First-principles data

KVPO4·H2O (space group Pmn21) | HSE06 | theoretical smallest direct gap: 3.79 eV